Calculated properties

Within r²SCAN+D4, N$_{2}$S$_{3}$O$_{2}$ (space group P2$_{1}$) is found to have a density of 2.14 g/cm³ and an energy above competing phases of 318 meV/atom.
cubic perovskite SrIrO3 (space group Pm-3m) was studied in r2SCAN meta-GGA, where its density equals 8.77 g/cm³, its energy above competing phases equals 143 meV/atom, its cohesive energy equals 5.19 eV/atom and its states at Fermi level equals 0.49 per eV per atom.